Computed values

Q: What does PBEsol+DMFT give for BeMnO2 (I-42d) (remark: not the ground state)?
A: The largest lasting moment of a d shell in the paramagnet is 4.803 μB and the largest instantaneous moment of a d shell is 4.823 μB.

Q: What does r2SCAN meta-GGA give for AgBi5S8 (C2/m)?
A: The energy of formation is -0.40 eV per atom.